First-principles data

The (001) surface of Fe4Pt2Pd3 (C2/m) (15.3 Å film) was studied in PBEsol+DMFT, where its largest lasting magnetic moment of any d shell in the paramagnetic regime equals 2.920 μB and its max. d-shell μ_inst equals 3.039 μB.

Within PBEsol+DMFT, TaCrNb2C4 (tantalum chromium niobium carbide) (C2/m, monoclinic) is found to have a largest lasting magnetic moment of any d shell in the paramagnetic regime of 1.171 μB, a max. d-shell μ_inst of 2.196 μB and a quasiparticle mass renormalisation of 2.075.